Calculations on MnAl2AsO8 (Cmmm) (300 K) with r²SCAN+U yield a cubic forces at classical thermal displacements percent of harmonic of 14, a four phonon percent of heat carrying phonons scattering of 3 and a tunnelling percent of conductivity of 1.
With r²SCAN+rVV10, we obtain for Cu15Si4(110) (I-43d) on sodium sulfide (110) (Fm-3m) a shortest distance across of 2.28 Å and an interface dipole of 1.90 eV.
With r2SCAN, we obtain for TiMnSb (Pnma) a magnetisation of 0.43 T and a spin polarisation at Fermi level of -57 %.
Calculations on the H-terminated diamond(111)/ScRh interface with r²SCAN with HSE06 band edges (remark: this method failed its lab check) yield an electron barrier of 3.91 eV and a hole barrier of 1.38 eV.
With r2SCAN, we obtain for NiAs-type IrSn a shear modulus of 63 GPa and a Young's modulus of 169 GPa.
Calculations on Ba2MgIr2Ga (Ibam) with r2SCAN yield a reflectance (450 nm) of 55 %, a reflectance (550 nm) of 52 %, a reflectance (633 nm) of 53 % and a reflectance (650 nm) of 54 %.
Calculations on a phosphorus substitutional on sulfur in Mg2HgZn2S5 (C2) with r²SCAN+rVV10, against HSE06's band edges yield a defect's acceptor level, above the valence-band top of 1.26 eV, a defect's deepest level, from the nearer band edge of 1.26 eV, a peak energy of the acceptor's emission of 1.30 eV and a defect's classical barrier to capture of 0.92 eV.
With r²SCAN+rVV10, we obtain for SrGaAlSe4 (P4/nbm) an electron effective mass of 0.33 m_e.
With r²SCAN+rVV10, we obtain for Li2AgPaCl8 (P-1) a field gradient Vzz (Li) of 0.095 ×10²¹ V/m², a field gradient's asymmetry (Li) of 0.64, a quadrupole coupling size (Li) of 0.091 MHz, a highest NQR line (Li) of 0.049 MHz, a field gradient Vzz (Ag) of -15.0 ×10²¹ V/m² and a field gradient's asymmetry (Ag) of 0.35.
With r²SCAN+rVV10, we obtain for Cd3Se2S (Cc) a mean on site force constant (Cd) of 92 N/m, a mean on site force constant (Se) of 121 N/m and a mean on site force constant (S) of 124 N/m.
Calculations on electrons in CaMgIn4S8 (R3m) with r²SCAN+SOC yield a Seebeck coefficient at 900 K (doping 1e+18 per cm³) of -398 μV/K, a Seebeck coefficient at 900 K (doping 1e+19 per cm³) of -211 μV/K and a Seebeck coefficient at 900 K (doping 1e+20 per cm³) of -74 μV/K.
With r2SCAN, we obtain for the (20-21) facet of Ti3Si (P63/mmc) a work function of 4.09 eV.
With r²SCAN+rVV10, we obtain for C16H10CdCl2N10S2 (P-1) a field gradient Vzz (Cl) of 35.0 ×10²¹ V/m², a field gradient's asymmetry (Cl) of 0.19, a quadrupole coupling size (Cl) of 69.1 MHz and a highest NQR line (Cl) of 34.8 MHz.
With r²SCAN+U, we obtain for NiZrTeO6 (P-31c) a rms displacement along one axis at 0 K (Ni) of 0.044 Å, a rms displacement along one axis at 0 K (Zr) of 0.039 Å, a rms displacement along one axis at 0 K (Te) of 0.029 Å and a rms displacement along one axis at 0 K (O) of 0.054 Å.
Calculations on monoclinic SiP2O7 (300 K) with r2SCAN yield a lattice thermal conductivity within one 100 nm grain (a) of 8.2 W/(m K), a lattice thermal conductivity within one 100 nm grain (b) of 4.8 W/(m K) and a lattice thermal conductivity within one 100 nm grain (c) of 7.1 W/(m K).
With HSE12s, we obtain for the (100) facet of Pt7Ag5 (P2/m) (11.9 Å slab) (remark: doubtful: it includes the strain energy of another functional's geometry) a surface energy of 1.49 J/m2.
Calculations on the (001) facet of LaNiSi2 (Cmcm) (outermost layer LaNiSi2, subsurface LaNiSi2) with r2SCAN yield a work function of 3.73 eV.
With r²SCAN with HSE06 band edges, we obtain for a missing indium atom in In4Sn3O12 (P1) (site at 0 0 0, multiplicity 1, Wyckoff letter a) a transition level above valence band (+2/+1) of 1.14 eV, a transition level below conduction band (+2/+1) of 1.60 eV, a transition level above valence band (+1/0) of 1.71 eV and a transition level below conduction band (+1/0) of 1.04 eV.
Calculations on 1T-SiTe2 with PBEsol+SOC yield a plasma energy (a) of 4.4 eV and a plasma energy (c) of 2.2 eV.
Calculations on CoAuCu (P3m1) (+1% biaxial strain in the (11-20) plane) with r2SCAN yield a magnetic moment of 0.65 μB/atom.
Calculations on YScInAl (F-43m) with r2SCAN yield an electrons per atom (filled shells, Y 4d) of 2.4, a band centre from the Fermi level (filled shells, Y 4d) of -2.29 eV, an electrons per atom (filled shells, Sc 3d) of 1.8, a band centre from the Fermi level (filled shells, Sc 3d) of -1.58 eV, an electrons per atom (filled shells, In 5s) of 1.1 and a band centre from the Fermi level (filled shells, In 5s) of -6.22 eV.
Calculations on Y8Ge3AsS4 (R-3m) with r2SCAN yield a nearest neighbours (Y–Ge) of 2.84 Å, a nearest neighbours (Y–As) of 2.86 Å and a nearest neighbours (Y–S) of 2.87 Å.
Calculations on CaVSi4O11 (Pna21) with r²SCAN+U yield a volume of 15.3 Å³/atom.
Calculations on Gd3Ir2Te (P21/m) with a learned potential, on a structure that the potential relaxed and DFT didn't yield a volume by a learned potential, on a structure that it relaxed and DFT didn't of 24.02 Å³ per atom, a formation energy by a learned potential, on a structure that it relaxed and DFT didn't of -1.040 eV per atom and an energy above rivals by a learned potential, on a structure that it relaxed and DFT didn't of 12 meV per atom.
Calculations on UPu3P4 (Pm-3m) with r2SCAN yield a states at the Fermi level per eV per atom of its element (U 6d) of 0.21, a states at the Fermi level per eV per atom of its element (U 5f) of 1.40, a states at the Fermi level per eV per atom of its element (Pu 6d) of 0.14, a states at the Fermi level per eV per atom of its element (Pu 5f) of 1.42 and a states at the Fermi level per eV per atom of its element (P 3p) of 0.058.
With r2SCAN, we obtain for LaRh2P2 (P4/nmm) a resistivity rise at 300 K of 0.38 % per K, a resistivity at 77 K of 7.3 μΩ cm, a resistivity of 8nm wire along best of three axes at 300 K of 62 μΩ cm, a current weighted mean free path at 300 K of 3.8 nm, a Drude lifetime at 300 K of 8.0 fs and an electronic thermal conductivity by Wiedemann Franz at 300 K of 13 W/(m K).
Calculations on the (0001) facet of LN-type ZnSnO3 with r2SCAN (remark: may be polar) yield a surface energy of 1.56 J/m2.
Calculations on BeHBr (Cmc21) with r²SCAN+rVV10 yield a nearest neighbours (Be–H) of 1.42 Å and a nearest neighbours (Be–Br) of 2.19 Å.
Calculations on a zinc substitutional on magnesium in Mg3P2 (Ia-3) (growth conditions most conducive to defect formation) with r²SCAN with HSE06 band edges yield a formation energy with Fermi level at valence band top (charge +2) of 0.52 eV and a formation energy with Fermi level at valence band top (charge 0) of 0.24 eV.
Calculations on a missing oxygen atom in Sr4As2O (I4/mmm) with r²SCAN+rVV10 with HSE06 band edges (remark: further charges may be stable) yield a zero phonon line (hole capture at charge 0) of 1.59 eV, a relaxation energy (hole capture at charge 0) of 0.26 eV, a mean phonon energy (hole capture at charge 0) of 22 meV, a lower bound on the Huang Rhys factor (hole capture at charge 0) of 11.7, a classical barrier to nonradiative capture (hole capture at charge 0) of 1.66 eV and an emission peak if radiative (hole capture at charge 0) of 1.32 eV.
With r²SCAN+rVV10, we obtain for P4/mmm CoPt(001) on P42/nmc Zn3P2(001) (remark: this method failed a lab check: work of separation) a work of separation of 2.60 J/m².
Calculations on SrAg2PbS4 (I-42m) (under uniaxial strain of +1.5% in the [100] direction) with HISS yield a calculated band gap of 0.00 eV.